Simulation summary

Task: estimate the r²SCAN result for Na₂K₄TeO₆ (P2₁/c, no. 14).
Answer: vibrational entropy (50 K) 29 J/(mol K), vibrational entropy (100 K) 98 J/(mol K), vibrational entropy (200 K) 229 J/(mol K), vibrational entropy (298 K) 330 J/(mol K), vibrational entropy (600 K) 536 J/(mol K) and vibrational entropy (1000 K) 697 J/(mol K)

Task: estimate the r2SCAN+U result for K2MnV2O7 (P-421m).
Answer: vibrational entropy (50 K) 37 J/(mol K), vibrational entropy (100 K) 104 J/(mol K), vibrational entropy (200 K) 216 J/(mol K), vibrational entropy (298 K) 301 J/(mol K), vibrational entropy (600 K) 480 J/(mol K) and vibrational entropy (1000 K) 624 J/(mol K)